- Ag2HgSiSe2S2 (space group Fmm2), holes: r2SCAN + SOC (remark: The undoped crystal's own electrons and holes change the coefficient by 10 μV/K or more up to 10¹⁸ per cm³ at 600 K and up to 10¹⁹ at 900 K, and the second set's often at heavier doping and lower temperature too. Those values, of which some even have their sign reversed, hang on the gap, and on giving electrons and holes the same relaxation time. r2SCAN usually makes a gap too narrow. HSE06 gives these bands a gap of 1.08 eV) peak thermoelectric power factor per relaxation time at 300 K 8.4 ×10¹⁰ W/(m K² s), peak thermoelectric power factor per relaxation time at 600 K 21 ×10¹⁰ W/(m K² s), peak thermoelectric power factor per relaxation time at 900 K 35 ×10¹⁰ W/(m K² s)
- Ag2In2SeS3 (space group C2), electrons: HSE06 + SOC peak thermoelectric power factor per relaxation time at 300 K 1.5 ×10¹⁰ W/(m K² s), peak thermoelectric power factor per relaxation time at 600 K 4.2 ×10¹⁰ W/(m K² s), peak thermoelectric power factor per relaxation time at 900 K 7.5 ×10¹⁰ W/(m K² s)
- BaAs2 (space group Pc), electrons: HSE06 + SOC peak thermoelectric power factor per relaxation time at 300 K 5.9 ×10¹⁰ W/(m K² s), peak thermoelectric power factor per relaxation time at 600 K 15 ×10¹⁰ W/(m K² s), peak thermoelectric power factor per relaxation time at 900 K 22 ×10¹⁰ W/(m K² s)
- 6H-CdI2 (space group P-3m1), electrons: HSE06 + SOC peak thermoelectric power factor per relaxation time at 300 K 8.9 ×10¹⁰ W/(m K² s), peak thermoelectric power factor per relaxation time at 600 K 23 ×10¹⁰ W/(m K² s), peak thermoelectric power factor per relaxation time at 900 K 41 ×10¹⁰ W/(m K² s)
- BaMg5Sb4 (space group P-3m1), holes: HSE06 + SOC peak thermoelectric power factor per relaxation time at 300 K 3.1 ×10¹⁰ W/(m K² s), peak thermoelectric power factor per relaxation time at 600 K 9.1 ×10¹⁰ W/(m K² s)
- Mg2HgZnS4 (space group I-42m), electrons: r2SCAN + SOC peak thermoelectric power factor per relaxation time at 300 K 1.9 ×10¹⁰ W/(m K² s), peak thermoelectric power factor per relaxation time at 600 K 5.2 ×10¹⁰ W/(m K² s), peak thermoelectric power factor per relaxation time at 900 K 9.3 ×10¹⁰ W/(m K² s)
- HfPN3 (space group C2/c), electrons: r2SCAN + SOC peak thermoelectric power factor per relaxation time at 300 K 16 ×10¹⁰ W/(m K² s), peak thermoelectric power factor per relaxation time at 600 K 29 ×10¹⁰ W/(m K² s), peak thermoelectric power factor per relaxation time at 900 K 37 ×10¹⁰ W/(m K² s)
- Ba2Mg2As3 (space group C2/m), electrons: r2SCAN + SOC (remark: The undoped crystal's own electrons and holes change the coefficient by 10 μV/K or more up to 10¹⁸ per cm³ at 600 K and up to 10¹⁹ at 900 K, and the second set's often at heavier doping and lower temperature too. Those values hang on the gap, and on giving electrons and holes the same relaxation time. r2SCAN usually makes a gap too narrow) peak thermoelectric power factor per relaxation time at 300 K 8.6 ×10¹⁰ W/(m K² s), peak thermoelectric power factor per relaxation time at 600 K 13 ×10¹⁰ W/(m K² s)